Simulation summary

r2SCAN gives a neutral sulfur-site vacancy in monoclinic Ti₄FeS₈ (#12) (4i, frac. coords. 0.46 0 0.67, μ_S at the S-rich limit) a unrelaxed formation energy of 3.51 eV and a change of net moment of -2.3 μB. r2SCAN+U gives monoclinic WFeLaO₆ (#7) a log moment slope with log volume of 0.06 and a hydrostatic bulk modulus of 171 GPa. r2SCAN gives Ti3MoPd2 (Cmmm) an absorption of a small sphere in water (400 to 700 nm) of 12 μm²/μm³ and an absorption of a small sphere in water (700 to 1350 nm) of 4.5 μm²/μm³. r2SCAN predicts that tetragonal Sr₂HCl₂F (#115) has a mean electron effective mass of 0.55 electron masses. r2SCAN predicts that tetragonal TmCaLiF₆ (#102) (remark: 4f levels left out) has an energy above hull of 112 meV/atom and a density of 4.37 g/cm³. r2SCAN + spin-orbit coupling predicts that holes in rhombohedral In₇Te₁₀ (#155) (remark: The undoped crystal's own electrons and holes change the coefficient by 10 μV/K or more up to 10¹⁸ per cm³ at 900 K, and the second set's often at heavier doping and lower temperature too. Those values hang on the gap, and on giving electrons and holes the same relaxation time. r2SCAN usually makes a gap too narrow. In the DFT code and without spin-orbit coupling, HSE06 gives these bands a gap of 1.72 eV) has a Seebeck coefficient at 900 K (doping 1e+18 per cm³) of 604 μV/K, a Seebeck coefficient at 900 K (doping 1e+19 per cm³) of 472 μV/K, a Seebeck coefficient at 900 K (doping 1e+20 per cm³) of 273 μV/K and a Seebeck coefficient at 900 K (doping 1e+21 per cm³) of 66 μV/K. r2SCAN+rVV10 gives tetragonal GaHg₂AgTe₄ (#121) an energy above hull of 3 meV/atom, a cohesive energy of 2.44 eV/atom, a density of 6.98 g/cm³ and a formation energy with spin-orbit coupling of -0.234 eV/atom. r2SCAN+rVV10 gives CsSmSiS4 (P212121) a mean phonon frequency (Cs) of 56 cm-1, a mean phonon frequency (Sm) of 105 cm-1, a mean phonon frequency (Si) of 402 cm-1 and a mean phonon frequency (S) of 242 cm-1. r2SCAN+rVV10 predicts that YRhOsS5 (Pca21) has a net magnetic moment of 0.00 μB per atom. r2SCAN predicts that tetragonal Al₈Co₄Hf (#139) has an electrons per atom (filled shells, Hf 5d) of 3.2, a band centre from the Fermi level (filled shells, Hf 5d) of -2.54 eV, an electrons per atom (filled shells, Co 3d) of 8.1, a band centre from the Fermi level (filled shells, Co 3d) of -1.69 eV, an electrons per atom (filled shells, Al 3p) of 2.3 and a band centre from the Fermi level (filled shells, Al 3p) of -4.10 eV. r2SCAN predicts that orthorhombic lanthanum tetraphosphate (#20) has a volume of 15.5 Å³ per atom. r2SCAN gives Ga₃Ir deposited on amorphous hafnium oxide (remark: a learned potential made the glass; this method failed a lab check: effective work function on HfO₂) an effective work function of 3.816 eV. r2SCAN+U predicts that Sr2NiRhO6 (I4/m) has a hole mass (in the ab plane) of 4.5 m_e and a hole mass (along c) of 3.3 m_e. r2SCAN+rVV10 gives a (001)-oriented orthorhombic barium thiosilicate surface (#62) (Ba-terminated, with 2 S, BaS₂, Si, Si and BaS beneath) an outer atoms move out from slab middle (Ba) of -0.16 Å. r2SCAN+rVV10 gives rhombohedral AcIn₂CsI₆ (#146) an electrons per atom (filled shells, Ac 5f) of 0.4, a band centre from the valence band top (filled shells, Ac 5f) of -2.12 eV, an electrons per atom (filled shells, I 5p) of 5.3 and a band centre from the valence band top (filled shells, I 5p) of -2.32 eV. r2SCAN + spin-orbit coupling gives hexagonal Fe₆TaP₄ (#187) an orbital moments (spins along a, Ta) of -0.015 μB. r2SCAN predicts that NdZnPO (R-3m) has a highest mode slope of 3.0 cm-1/GPa, a highest mode Gruneisen parameter of 0.71, a least Gruneisen parameter of modes from 50 cm-1 of 0.3 and a bulk modulus of 104 GPa. r2SCAN+U gives monoclinic Ce₂Ba₃O₆ (#12) a distance to the next valence band of its spin of 0.02 eV. r2SCAN+rVV10 predicts that rhombohedral PdLa₈As₃Te₄ (#166) has a bulk modulus of 62 GPa. r2SCAN predicts that tetragonal Mn₅Cr₄V (#123) has an electrons per atom (filled shells, V 3d) of 3.9, a band centre from the Fermi level (filled shells, V 3d) of -1.94 eV, an electrons per atom (filled shells, Cr 3d) of 5.1, a band centre from the Fermi level (filled shells, Cr 3d) of -2.78 eV, an electrons per atom (filled shells, Mn 3d) of 5.6 and a band centre from the Fermi level (filled shells, Mn 3d) of -3.43 eV. r2SCAN+U predicts that orthorhombic SnNiZnO₄ (#74) (remark: without LO-TO splitting) has a highest zone-center phonon frequency of 655 cm⁻¹. r2SCAN gives rhombohedral Au₃PbO₆ (#148) a density of 10.64 g/cm³, an energy above competing phases of 139 meV/atom and a cohesive energy of 3.33 eV/atom. r2SCAN predicts that monoclinic SrGeP₂O₈ (#15) (for T = 300 K) has a median speed (heat carriers along the best direction) of 2.5 km/s and a median lifetime (heat carriers along the best direction) of 4.4 ps. r2SCAN + spin-orbit coupling predicts that orthorhombic PtK₂Te₂ (#71) (remark: The undoped crystal's own electrons and holes change the coefficient by 10 μV/K or more up to 10¹⁹ per cm³ at 900 K, and the second set's often at heavier doping and lower temperature too. Those values, of which some even have their sign reversed, hang on the gap, and on giving electrons and holes the same relaxation time. r2SCAN usually makes a gap too narrow. HSE06 gives these bands a gap of 1.39 eV) has a undoped Seebeck coefficient (600 K) of -538 μV/K and a undoped Seebeck coefficient (900 K) of -371 μV/K.